DFT results

| Crystal | Space group | System | Functional | Remark | Highest zone-center phonon frequency [cm-1] |
|---|---|---|---|---|---|
| GeH3Cl | Cmc21 | pressure: 4 GPa | DFT (LDA) | without LO-TO splitting | 2208 |
| VPd | Pmma | - | HISS | without LO-TO splitting | 238 |